ZrTiSnC in No. 164 by r2SCAN => modulus of rigidity (G) 92.0 GPa, modulus of elasticity 226 GPa, Poisson coefficient 0.23, crystal density 6.80 g/cm^3, bulk modulus 139 GPa, universal anisotropy 0.05
Ca3SnNb2O9 in P-3m1 by sX-LDA => calculated electronic band gap 0.0 eV
InSiTe3 in No. 12, Si vacancy (V_Si), growth conditions giving the lowest defect formation energy by r2SCAN+rVV10 with HSE06 band edges (remark: further charges may be stable) => midgap formation energy 1.13 eV
Sr2NiIr2 in No. 71 by r2SCAN => imaginary part of the interband dielectric function at 3 eV 10, imaginary part of the interband dielectric function at 5 eV 6.5
HgCd3S3Se in R3m by r2SCAN => calculated minimum vertical band gap 0.644 eV
SbAlTe3 in P-1, (001) surface, 21.5 Å film by LDA (remark: doubtful: it includes the strain energy of another functional's geometry) => surface energy σ 0.3 J/m2
TaNi2In in No. 225 by HSE06 => softest optical mode frequency at q = 0 (negative if unstable) 148.2 cm-1
LiTiPtAl in No. 216 by mBJ => calculated minimum vertical band gap 1.480 eV
Ba3SrPt3 in R-3 by r2SCAN => shortest Pt–Pt bond length 3.04 Å, shortest Sr–Pt bond length 3.06 Å, shortest Ba–Pt bond length 3.14 Å
HfSnS3 in No. 62, native Hf interstitial (Hf_i) by HSE06 (remark: further charges may be stable) => transition level ε(+4/+3) measured from the VBM 0.87 eV, transition level ε(+4/+3) measured down from the CBM 0.80 eV, transition level ε(+3/+2) measured from the VBM 1.13 eV, transition level ε(+3/+2) measured down from the CBM 0.54 eV, transition level ε(+2/+1) measured from the VBM 1.50 eV, transition level ε(+2/+1) measured down from the CBM 0.17 eV
ScHf3Ir4 in No. 47 by r2SCAN => reflectance at 450 nm 45 %, reflectance at 550 nm 46 %, reflectance at 633 nm 54 %, reflectance at 650 nm 54 %
lithiotantite (LiTa3O8), at a temperature of 300 K by r2SCAN => κL along a in a single 100 nm grain 2.3 W m-1 K-1, κL ∥ b (within one 100 nm grain) 3.0 W m-1 K-1, lattice thermal conductivity along the c axis within a single 100 nm grain 2.0 W m-1 K-1